Calculated properties

Q: What does r²SCAN give for Sc3Mg5 in #65?
A: The energy above hull (E_hull) is 2 meV/atom, the atomisation energy per atom is 2.61 eV atom⁻¹, the DOS(EF) is 0.76 per eV per atom, the unrenormalised electronic heat capacity coefficient is 14.40 mJ/(mol K²) and the density is 2.31 g/cm3.

Task: estimate the r²SCAN result for HfTiPd4Al2 in P-6m2.
Answer: energy above hull (E_hull) 36 meV/atom, atomisation energy per atom 5.10 eV atom⁻¹, DOS(EF) 0.67 per eV per atom, unrenormalised electronic heat capacity coefficient 12.56 mJ/(mol K²), density 8.99 g/cm3 and spin-orbit-corrected formation energy per atom -0.769 eV atom⁻¹

Q: What does PBEsol+DMFT give for the (010) face of YScFe2CGe2 in #8 (d_slab = 7.7 Å)?
A: The γ is 24.829 mJ/(mol K²).

Q: What does a learned potential, harmonic, at constant volume, on a structure that the potential relaxed and DFT didn't give for Ba5OS4 in #166?
A: The constant-volume heat capacity CV at 298 K (MLIP, harmonic approximation) is 238 J/(mol K).

Q: What does r²SCAN give for Pd7Pt in #225?
A: The energy above hull (E_hull) is 0.0 meV/atom, the atomisation energy per atom is 4.31 eV atom⁻¹, the DOS(EF) is 1.51 per eV per atom, the unrenormalised electronic heat capacity coefficient is 28.40 mJ/(mol K²), the density is 12.99 g/cm3 and the spin-orbit-corrected formation energy per atom is -0.018 eV atom⁻¹.

Q: What does r2SCAN+rVV10 give for SnMoO2 in #12?
A: The energy above hull (E_hull) is 242 meV/atom, the atomisation energy per atom is 5.17 eV atom⁻¹, the DOS(EF) is 0.15 per eV per atom, the unrenormalised electronic heat capacity coefficient is 1.44 mJ/(mol K²), the density is 7.09 g/cm3 and the spin-orbit-corrected formation energy per atom is -1.371 eV atom⁻¹.

Q: What does r²SCAN give for GdYbAg2 in #225?
A: The energy above hull (E_hull) is 0.0 meV/atom, the atomisation energy per atom is 3.25 eV atom⁻¹, the DOS(EF) is 0.98 per eV per atom, the unrenormalised electronic heat capacity coefficient is 9.20 mJ/(mol K²), the density is 9.45 g/cm3 and the spin-orbit-corrected formation energy per atom is -0.313 eV atom⁻¹.

Task: estimate the a learned potential, harmonic, on a structure that the potential relaxed and DFT didn't result for ScCo2 in #227.
Answer: upper-to-lower edge frequency ratio of the lowest phonon band gap (machine-learning potential, 1 if no gap) 1, zero-point energy from a machine-learned potential 35.6 meV/atom and MLIP vibrational entropy S_vib at 298 K 87.3 J/(mol K)

Task: estimate the r²SCAN result for Ba2Ag4Au3In in #115.
Answer: energy above hull (E_hull) 76 meV/atom, atomisation energy per atom 3.21 eV atom⁻¹, DOS(EF) 0.37 per eV per atom, unrenormalised electronic heat capacity coefficient 8.8 mJ/(mol K²), density 9.46 g/cm3 and spin-orbit-corrected formation energy per atom -0.386 eV atom⁻¹

Q: What does r²SCAN give for Y4CuAg2Al in #166?
A: The energy above hull (E_hull) is 26 meV/atom, the atomisation energy per atom is 4.03 eV atom⁻¹, the DOS(EF) is 0.68 per eV per atom, the unrenormalised electronic heat capacity coefficient is 12.88 mJ/(mol K²) and the density is 5.94 g/cm3.

Task: estimate the PBEsol+DMFT result for Mn2B in #140.
Answer: γ 7.332 mJ/(mol K²)
As measured, Mn2B (phase not stated) has a Sommerfeld coefficient of 13.761 mJ/(mol K²).

Task: estimate the r²SCAN result for SrRu2AsP in #107.
Answer: energy above hull (E_hull) 0.0 meV/atom, atomisation energy per atom 5.04 eV atom⁻¹, DOS(EF) 0.33 per eV per atom, unrenormalised electronic heat capacity coefficient 3.85 mJ/(mol K²) and density 6.88 g/cm3

Q: What does r²SCAN give for Mg2ZrPd9 in #123?
A: The energy above hull (E_hull) is 13 meV/atom, the atomisation energy per atom is 4.44 eV atom⁻¹, the DOS(EF) is 0.82 per eV per atom, the unrenormalised electronic heat capacity coefficient is 23.3 mJ/(mol K²) and the density is 9.80 g/cm3.

Task: estimate the PET-MAD, harmonic, on a structure that the potential relaxed and DFT didn't result for LaSbTe3 in #63.
Answer: upper-to-lower edge frequency ratio of the lowest phonon band gap (machine-learning potential, 1 if no gap) 1, zero-point energy from a machine-learned potential 16.6 meV/atom and MLIP vibrational entropy S_vib at 298 K 241.0 J/(mol K)

Task: estimate the r²SCAN result for V2Pd8Ag in C2/m.
Answer: energy above hull (E_hull) 28 meV/atom, atomisation energy per atom 4.29 eV atom⁻¹, DOS(EF) 0.76 per eV per atom, unrenormalised electronic heat capacity coefficient 19.7 mJ/(mol K²) and density 10.75 g/cm3

Task: estimate the r²SCAN result for L12 Pd3Cu.
Answer: vibrational entropy at 50 K 13.2 J/(mol K), vibrational entropy at 100 K 47.6 J/(mol K), vibrational entropy at 200 K 104.0 J/(mol K), vibrational entropy at 298 K 140.8 J/(mol K), vibrational entropy at 600 K 208.8 J/(mol K) and vibrational entropy at 1000 K 259.6 J/(mol K)